According to DFT-HSE06, a S-on-Si substitution in amorphous O₆₆.₆₇Si₃₃.₃₃ (averaged over sites) (remark: this method missed its lab check; a learned potential made the glass; HSE06 spreads holes too much in silica) has a vertical charge transition level above the VBM, charge +1 to 0 of 4.16 eV, an unrelaxed charge transition level, energy below E_CBM, +1 → 0 in the +1 geometry of 3.33 eV, a vertical charge transition level above the VBM, charge 0 to +1 of 0.49 eV, an unrelaxed charge transition level, energy below E_CBM, 0 → +1 in the 0 geometry of 7.00 eV, a vertical charge transition level above the VBM, charge -1 to 0 of 2.54 eV and an unrelaxed charge transition level, energy below E_CBM, -1 → 0 in the -1 geometry of 4.95 eV.
At the DFT-HSE06 level, Ge on Ti's site in amorphous SrTiO3 (mean over sites) (remark: this method missed its lab check; a learned potential made the glass; only 2 of 6 sites gave a value) shows a vertical charge transition level above the VBM, charge -1 to 0 of 2.84 eV and an unrelaxed charge transition level, energy below E_CBM, -1 → 0 in the -1 geometry of 1.98 eV.
At the DFT-HSE06 level, an As-on-Al substitution in amorphous Al₅₀N₅₀ (averaged over sites) (remark: this method missed its lab check in oxides; a learned potential made the glass; often inside a band) shows a vertical charge transition level above the VBM, charge +1 to +2 of -0.09 eV and an unrelaxed charge transition level, energy below E_CBM, +1 → +2 in the +1 geometry of 3.60 eV.
According to DFT-HSE06, a C-on-O substitution in amorphous O₆₆.₆₇Si₁₆.₆₇Zr₁₆.₆₇ (averaged over sites) (remark: this method missed its lab check; a learned potential made the glass) has a vertical charge transition level above the VBM, charge 0 to +1 of 1.58 eV, an unrelaxed charge transition level, energy below E_CBM, 0 → +1 in the 0 geometry of 3.99 eV, a vertical charge transition level above the VBM, charge -1 to 0 of 1.78 eV, an unrelaxed charge transition level, energy below E_CBM, -1 → 0 in the -1 geometry of 3.78 eV, a vertical charge transition level above the VBM, charge -1 to -2 of 5.09 eV and an unrelaxed charge transition level, energy below E_CBM, -1 → -2 in the -1 geometry of 0.48 eV.